antifluorite lithium oxide, Pd atom occupying a Li lattice site (Pd_Li), 1 in 32 | r²SCAN+rVV10 | net spin moment of the cell 1 μB | largest spin moment on one atom 0.606 μB
NiPd4Pt (space group P2/m) | r2SCAN | density 13 g/cm³
cadmium selenide (CdSe) (space group R3m) | r²SCAN+rVV10 | elastic constant (C11) 74.4 GPa | elastic constant (C12) 46.9 GPa | elastic constant (C13) 40.0 GPa | elastic constant (C33) 83.3 GPa | elastic constant (C44) 12.2 GPa | elastic constant (C14) 2.1 GPa
tetragonal SrHfO3 (space group I4/mcm), C substituting for O (6-fold site), 1 in 18 | SevenNet-0 (machine-learned potential) | substitution energy 7.87 eV
MnAl2Ge (space group Cmcm), -3% biaxial strain in the (010) plane | PBEsol | volume 14.0 Å³/atom
LaPd5 (30-31) surface (space group P6/mmm) | r2SCAN | surface energy 1.45 J/m2
C12H20N2OSi (space group P21) | r²SCAN+rVV10 | energy above hull 208 meV/atom | cohesive energy 4.51 eV/atom | density 1.35 g/cm³
R-3c IrF3(0001) on Fd-3m Si(111) | r²SCAN+rVV10 | shortest distance across 1.66 Å
Li4SrSb2 (space group R-3m) | r2SCAN | energy above hull 0.0 meV/atom | cohesive energy 2.80 eV/atom | density 3.66 g/cm³ | formation energy with spin-orbit coupling -0.918 eV/atom
Ca2ScO3 (space group Immm) | r2SCAN | mass that the first step takes up as Mg 14.0 %
C5H11MnNO6 (space group Cc) | r²SCAN+U+rVV10 | gap slope with pressure -163 meV/GPa | computed gap slope with log volume 3.97 eV | computed least direct gap slope with log volume 3.79 eV | log moment slope with log volume 0.02 | hydrostatic bulk modulus 24.3 GPa
Rb2CaMnCl6 (space group Fm-3m) | r²SCAN+U+rVV10 | distance to the next valence band of its spin 0.00 eV